ZnRhZr6 (R-3) was studied in r²SCAN, where its real part of the relative permittivity at 633 nm equals -11 and its imaginary relative permittivity (2nk) at 633 nm equals 29.